Task: estimate the PET-MAD-S 1.6 (machine-learned potential) result for CaCdPF (P4/nmm).
Answer: bulk elastic modulus 62 GPa

Q: What does r2SCAN+rVV10 give for half-Heusler LiMgBi?
A: The bulk elastic modulus is 36 GPa.

In experiments on ZrN (Fm-3m) at ambient pressure, the bulk modulus is 248 GPa.
Task: estimate the DFT (PBEsol) result for rock-salt ZrN (Fm-3m) (at 5 GPa).
Answer: bulk elastic modulus 292 GPa

Task: estimate the PET-OMAD-S (machine-learned potential) result for MgPt (P-6m2).
Answer: bulk elastic modulus 120 GPa